DFT results

| crystal | symmetry | functional | remark | result |
|---|---|---|---|---|
| RhSCl | P-3m1 | r2SCAN+rVV10 | - | magnetic moment 0.00 μB per formula unit |
| CrNiTl2Cl6 | P4/mmm, tetragonal | r2SCAN+U | - | total magnetic moment 2.0 μB/formula unit |
| Fe2LuB2 | I4/mmm, tetragonal | LDA (VWN) | - | total magnetic moment 2.51 μB per formula unit |
| LiWCl6 | P1 | r2SCAN+U+rVV10 | - | total magnetic moment 0.50 μB per formula unit |
| FeInO3 | Pm-3m, cubic | DFT (PBEsol) | another spin order may be lower | net magnetic moment 2.91 μB/formula unit |
| Ta2Fe2Mn2O9 | P-3c1, trigonal | r2SCAN meta-GGA | - | net magnetic moment 0.00 μB per formula unit |
| BiTi2ScO6 | I4mm, tetragonal | v2-sregTM | another spin order may be lower | total spin moment 1.72 μB per formula unit |
| MoNbKO6 | Cm, monoclinic | r2SCAN meta-GGA | - | magnetic moment 0.00 μB per formula unit |
| FeLa2O4 | I4/mmm, tetragonal | rMS-RPBEl | other calculations of this phase find no net moment | net magnetic moment 3.30 μB per formula unit |
| CdRe2Ti3 | P4/mmm, tetragonal | rev-vdW-DF2 | - | total spin moment per formula unit 0.00 μB |
| TiHfBr6 | Fm-3m, cubic | DFT-LDA | not the ground state | magnetic moment per formula unit 1.95 μB |
| CdMnSi | P4/nmm | r2SCAN meta-GGA | - | total magnetic moment per formula unit 0.00 μ_B |
| TlF | P6_3/mmc, hexagonal | DFT (PBE) | - | magnetic moment per formula unit 0.00 μB |
| FeGa2SeS3 | P1 | r2SCAN meta-GGA | - | magnetic moment per formula unit 0.00 μB |
| LiSbS2 | Fdd2, orthorhombic | rev-vdW-DF2 | - | net magnetic moment 0.00 μB per formula unit |
| wurtzite-stannite FeCu2SiSe4 | - | HSE06 hybrid DFT | not the ground state | magnetic moment 4.0 μB/formula unit |
| InSbSe | Pnma | HSEsol | - | magnetic moment 0.00 μB per formula unit |
| Co6Pd | C2/m, monoclinic | r2SCAN meta-GGA | another spin order may be lower | magnetic moment per formula unit 11.21 μB |
| CoNi | Pm-3m, cubic | DFT (PBEsol) | - | magnetic moment per formula unit 2.34 μB |
| Nb2MgN4 | P3, trigonal | r2SCAN+rVV10 | the magnetic order is undecided | total magnetic moment per formula unit 0.09 μ_B |
| WNbB3 | Cmcm, orthorhombic | r2SCAN meta-GGA | - | net magnetic moment 0.00 μB per formula unit |
| Pd5Ni3 | Im-3m, cubic | r2SCAN meta-GGA | - | net magnetic moment 4.27 μB per formula unit |
| Ti9Mg6N16 | R-3m, rhombohedral | r2SCAN meta-GGA | - | magnetic moment per formula unit 0.00 μB |
| NiTl2F4 | I4/mmm, tetragonal | r2SCAN+U | - | total spin moment 0.00 μB/formula unit |
| Ge2WO5 | Cc | r2SCAN meta-GGA | - | total magnetic moment per formula unit 0.00 μ_B |
| TcAgH2F8 | P-1, triclinic | r2SCAN+rVV10 | - | net moment 2.00 μB/formula unit |
| AlCuCaBa | R3m, rhombohedral | r2SCAN+rVV10 | - | magnetic moment 0.6 μB/formula unit |
| MnFeO4H2 | Cc, monoclinic | r2SCAN+U | - | magnetic moment 0.00 μB per formula unit |
| Fe3Mg8Cu9Sb4O27 | Cm, monoclinic | r2SCAN+U | the magnetic order is undecided | magnetic moment 5.00 μB/formula unit |
| NpAsTe | P4/nmm, tetragonal | DFT (PBEsol) | other calculations of this phase find no net moment | total magnetic moment per formula unit 3.59 μ_B |
| Ni2ZnGe | Fm-3m | DFT (PBE) | - | magnetic moment 0.00 μB/formula unit |
| NaBa3SiS3 | I-43m | r2SCAN meta-GGA | - | net magnetic moment 0.00 μB per formula unit |